Computed values

Na4Cu3FeO8 (space group R-3m) | r2SCAN+U | calculated band gap E_g: 0.79 eV
orthorhombic Tl2Ag2SnTe4 (space group Fmm2) | r2SCAN + spin-orbit coupling | valence-band spin splitting: 13 meV | spin-splitting coefficient α_VB: 0.30 eV Å | conduction-band spin splitting Δ_c: 14 meV
1L-WSe2/IrTe2 interface | r2SCAN+rVV10 | unrelaxed work of separation W_sep: 0.330 J/m^2 | monolayer–substrate separation: 3.43 Å | work function Φ of the contact: 5.09 eV | change in vacuum level upon adsorption of the 2D material: -0.381 eV
orthorhombic ThSnNSeI (space group Pmmn), temperature: 600, bands: hse06, carriers: holes, doping: 19 | strained cells' stresses (r2SCAN+rVV10) | longitudinal elastic constant supplied to AMSET: 63 GPa